Zn2In2S5 (R3m): calculated and measured properties

### Lattice constant c
| source | value | notes |
|---|---|---|
| experiment | 46.27 Å | IIIa, 300 K |
| DFT-HSE06 | 45.74 Å | calculated |
| revPBE+D3 | 45.19 Å | calculated |
| DFT-PBEsol | 45.29 Å | calculated |
| optB88-vdW | 46.08 Å | calculated |
| PBE+D3 | 45.41 Å | calculated |
| PBE0 | 45.73 Å | calculated |
| DFT-PBE | 46.35 Å | calculated |
| DFT (LDA) | 44.8 Å | calculated |
| r²SCAN+D3(BJ) | 45.42 Å | calculated |
| DFT-r2SCAN | 45.77 Å | calculated |
| rVV10 | 46.23 Å | calculated |
| r²SCAN+D4 | 45.51 Å | calculated |
| r²SCAN+rVV10 | 45.49 Å | calculated |
| B3LYP | 46.99 Å | calculated |

### Lattice constant a
| source | value | notes |
|---|---|---|
| experiment | 3.85 Å | IIIa, 300 K |
| SCAN | 3.871 Å | calculated |
| revPBE | 3.953 Å | calculated |
| DFT (LDA) | 3.814 Å | calculated |
| MS2 | 3.869 Å | calculated |
| DFT-HSE06 | 3.897 Å | calculated |
| r²SCAN+D3 | 3.862 Å | calculated |
| r²SCAN+D3(BJ) | 3.862 Å | calculated |
| rVV10 | 3.929 Å | calculated |
| DFT-r2SCAN | 3.882 Å | calculated |
| DFT-PBEsol | 3.855 Å | calculated |
| LAK | 3.938 Å | calculated |
| DFT-PBE | 3.919 Å | calculated |
| PBE0 | 3.893 Å | calculated |
| r²SCANh | 3.88 Å | calculated |

### Band gap
| source | value | notes |
|---|---|---|
| experiment | 2.5 eV | IIIa, 300 K, direct, E perpendicular to c, reflection |
| experiment | 2.62 eV | IIIa, 300 K, direct, E perpendicular to c, reflection |
| experiment | 2.65 eV | IIIa, 77 K, direct, E perpendicular to c, reflection |
| experiment | 2.7 eV | IIIa, 300 K, direct, E perpendicular to c, absorption |
| GW (G0W0 from r²SCAN) | 1.10 eV | calculated |
| revPBE+D3 | 0.30 eV | calculated |
| r²SCAN with spin-orbit coupling, on the r²SCAN+rVV10 structure | 0.36 eV | calculated |
| r²SCAN+rVV10 | 0.37 eV | calculated |
| DFT-HSE06 | 0.81 eV | calculated |
| DFT-PBE | 0.00 eV | calculated |
| RPBE | 0.00 eV | calculated |
| PBE0, on the r²SCAN+rVV10 structure | 1.48 eV | calculated |
| r²SCAN+SOC | 0.38 eV | calculated |
| r²SCAN+D3(BJ) | 0.41 eV | calculated |
| DFT-r2SCAN | 0.28 eV | calculated |
| DFT (LDA) | 0.21 eV | calculated |
| mTASK, on the r²SCAN+rVV10 structure | 0.86 eV | calculated |
| PBE0 | 1.42 eV | calculated |